Pt1 Te2 Ti6 (space group P6̄2m) | WC (remark: doubtful: it includes the strain energy of another functional's geometry) | formation energy: -0.59 eV per atom